Calculated properties

- KLi2O3H3 [P2_1/m, #11]: r2SCAN+rVV10 (remark: without LO-TO splitting) highest-frequency Γ mode without LO–TO splitting 3736 cm^-1
- Pd2Sr2Ge3 [Cmcm, #63]: r²SCAN average partial charge on strontium by Bader partitioning 1.35 e, average partial charge on palladium by Bader partitioning -0.55 e, average partial charge on germanium by Bader partitioning -0.53 e
- Au2K2P2Se6 [C2/m, #12]: HSE06 with spin–orbit coupling Seebeck coefficient S of the undoped material at 900 K -536 uV/K
- AlAu4Ba2Si3 [P-4m2, #115]: r²SCAN principal EFG component V_zz at the Ba site 3.54 ×10²¹ V/m², η of the EFG at Ba 0.69, Ba quadrupolar coupling constant C_Q (absolute value) 20.2 MHz, frequency of the uppermost Ba NQR line 10.9 MHz, principal EFG component V_zz at the Al site -1.79 ×10²¹ V/m², η of the EFG at Al 0.00
- AlBa3As3 [Cmce, #64]: r2SCAN+rVV10 density 4.86 g cm⁻³, energy above the convex hull of competing phases -43 meV/atom, cohesive energy per atom 4.09 eV per atom; vs measured: density = 4.87 g/cm³ (orthorhombic, 200 K, from X-ray cell)
- TaRu3Ca2Ba6O18 [P3m1, #156]: r²SCAN (remark: has imaginary modes; without LO-TO splitting) highest-frequency Γ mode without LO–TO splitting 846 cm^-1
- sillimanite (Al2SiO5) [Pnma, #62], negative charge carriers (e⁻): HSE06 with spin–orbit coupling S (600 K, doping 1e+18 cm⁻³) -473 uV/K, S (600 K, doping 1e+19 cm⁻³) -278 uV/K, S (600 K, doping 1e+20 cm⁻³) -110 uV/K
- BaLiCl3 [Pm-3m, #221]: r²SCAN distance to the convex hull 56 meV/atom, cohesive energy per atom 4.04 eV per atom, density 3.62 g cm⁻³
- Zn2Rb3CsF9 [P-3m1, #164]: HSE06 size of the largest magnetic moment inside any zinc atomic sphere 0.13 μ_B
- Ag2SbSiTe4 [Fmm2, #42]: r2SCAN+rVV10 (remark: metallic, and in good metals electrons carry most of the heat) B/G ratio 2.98, v_l 3.13 km s⁻¹, S-wave velocity V_S 1.51 km s⁻¹, Debye sound velocity v_D 1.69 km s⁻¹, Debye temperature 160 K, minimal lattice thermal conductivity (k_min) 0.34 W/m-K
- C2H3O7PU [P21/c]: r2SCAN+rVV10 heat of formation -1.80 eV per atom
- MnNi4Li5O10 [P-1, #2]: r2SCAN+U site-projected magnetic moment of Mn 2.66 μ_B
- K2SbB3O8 [P2_1/c, #14], T/K = 600: r²SCAN median free path of the heat carriers 2.4 nm, κ-weighted median phonon speed 2.3 km s⁻¹, median lifetime of the phonons responsible for heat conduction 1.1 ps
- FeNaRb2O4 [C2, #5]: r2SCAN+U electron effective mass m* 20.00 m₀
- NbInF6 [R-3, #148]: r²SCAN (remark: has imaginary modes) minimum phonon frequency (negative if imaginary) -23 cm^-1, highest phonon frequency ω_max 695 cm^-1, maximum ω_LO(Γ) 695 cm^-1
- Ni10TaCa [Pmmm, #47]: r²SCAN average partial charge on calcium by Bader partitioning 1.35 e, average partial charge on tantalum by Bader partitioning 1.50 e, average partial charge on nickel by Bader partitioning -0.28 e
- Ga5Ta6 [P6_3/mmc, #194]: r²SCAN ε_2^inter(3 eV) 16, ε_2^inter(5 eV) 11
- BaMn2P2O8 [R-3, #148]: r2SCAN+U total magnetic moment per atom 0.00 μB per atom
- ordered LiTa0.125Nb0.875O3 [R3, #146]: r²SCAN heat of formation -2.81 eV per atom
- PtRuLa3 [P2_1/c, #14]: r²SCAN principal EFG component V_zz at the Ru site -10.5 ×10²¹ V/m², η of the EFG at Ru 0.83, Ru quadrupolar coupling constant C_Q (absolute value) 117 MHz, frequency of the uppermost Ru NQR line 31.8 MHz
- RbMnO2 [P-1], (110) surface, ending in Rb over Rb and Rb, from the bulk band edges: r2SCAN+U conduction band minimum below the vacuum level -0.31 eV
- SrSi7N10 [Pc]: r²SCAN stiffness coefficient c44 86.7 GPa, stiffness coefficient c55 111 GPa, stiffness coefficient c66 112 GPa, stiffness coefficient c15 -16.1 GPa, stiffness coefficient c25 -16.6 GPa, stiffness coefficient c35 -14.9 GPa
- PuFeAc2O8 [P-1, #2]: r2SCAN+U shifted to the HSE06 gap refractive index in the long-wavelength limit 2.23, electronic dielectric constant 4.97, n at 589 nm 2.38, birefringence Δn at long wavelengths 0.289, birefringence at a wavelength of 589 nm 0.350, direct optical absorption onset E_onset at 1 μm⁻¹ 2.67 eV
- CsKMn2Cl6 [C2/c]: r2SCAN+U+rVV10 distance to the convex hull 98 meV/atom, density 2.58 g cm⁻³
- amorphous silicon calcium boron oxide (Ca/(Si+Ca+B) = 0.09, B/(Si+Ca+B) = 0.07): r2SCAN+rVV10 (remark: a learned potential made the glass) isochoric specific heat capacity from harmonic phonons at 100 K 0.270 J/(g K), isochoric specific heat capacity from harmonic phonons at 150 K 0.419 J/(g K), isochoric specific heat capacity from harmonic phonons at 200 K 0.545 J/(g K), isochoric specific heat capacity from harmonic phonons at 250 K 0.650 J/(g K), isochoric specific heat capacity from harmonic phonons at 300 K 0.739 J/(g K), isochoric specific heat capacity from harmonic phonons at 400 K 0.875 J/(g K)
- Al2ZnSe2S2 [C2, #5], T/K = 300: r²SCAN third-order anharmonic force in classically sampled thermal configurations as a percent of the harmonic force 17, four-phonon share of heat-carrying phonon scattering in per cent 6, percentage contribution of tunneling to thermal conductivity 0.00
- HfLi2Br6 [P-31m, #162]: HSE06+D3(BJ) (remark: doubtful) electron effective mass m* 2.10 m₀
- clinopyroxene cobalt metagermanate, (001) face, slab thickness = 9.9 Å: HSE06 conduction band minimum below the vacuum level 4.13 eV
- Pd7CaTe2 [I4/mmm, #139]: r²SCAN (ρλ)_max (worst transport axis) 18.6 ×10⁻¹⁶ Ω m²
- AlMg2CuS4 [Pmn2_1, #31]: r²SCAN total magnetic moment per atom 0.00 μB per atom
- Au2Mg4Ca [P4_2/mnm, #136]: Eliashberg theory (on r2SCAN's linear response, with PBEsol's spin-orbit correction) electronic heat capacity coefficient calculated with r2SCAN, after any correction for spin-orbit interaction 8.13 mJ/(mol K²), anisotropic Migdal–Eliashberg critical temperature T_c (r²SCAN, SOC-corrected where applicable) 0.0 K, electron-phonon interaction constant λ 0.31, superconducting transition temperature from isotropic Eliashberg theory 0.0 K, λ × mean-squared phonon energy from r2SCAN (SOC correction included, if any) 87 meV², α²F-weighted log-average phonon energy from r2SCAN, including any correction for SOC 10.0 meV
- In12Ir6Ba [R-3m, #166]: r²SCAN theoretical band gap 0.00 eV